formula & symmetry & method & result \\
\hline
TaSi$_{3}$C$_{2}$Ge$_{2}$ & P3m1, no. 156 & GFN1-xTB (tight binding) & average volume per atom 15.3 Å³ per atom \\
RbHg(CO$_{3}$)F & P-6, no. 174 & DFT (r2SCAN) & average volume per atom 16.0 Å³ per atom \\
Sc$_{3}$AuHg$_{2}$N$_{2}$ & P-3m1, no. 164 & r²SCAN+rVV10 & flat-surface solar absorptance 44 %; plasmonic quality factor −ε$_{1}$/ε$_{2}$ at 633 nm 0.00; reflectivity at 633 nm 54 %; polarization contrast in reflectance at 633 nm 5 points \\
Ca$_{2}$Mg(BO$_{3}$)$_{2}$ & R-3m, no. 166 & DFT (r2SCAN) & net magnetic moment μ 0.00 μ_B/atom \\